ZnTe (F-43m), gap: HSE06, wavelength: 589, thickness: 500 / PBE with spin-orbit coupling, by independent particles and with the shift to HSE06's gap, where absorption reaches 1 per μm / photon energy at α = 1 × 10⁴ cm⁻¹ including spin-orbit coupling (SOC): 2.08 eV
HgAsO3 (P-31m), gap: HSE06, wavelength: 589, thickness: 500 / r2SCAN with spin-orbit coupling, by independent particles and with the shift to HSE06's gap, where absorption reaches 1 per μm (remark: by direct transitions alone, 0.34 eV above the indirect gap) / photon energy at α = 1 × 10⁴ cm⁻¹ including spin-orbit coupling (SOC): 2.88 eV